Within HSE06 with spin-orbit coupling where it matters, averaged at 300 K, over all directions, tetragonal Zn₂GeSiAs₄ in I4̄ is found to have a HSE06 mean hole effective mass mh* of 0.37 m_0.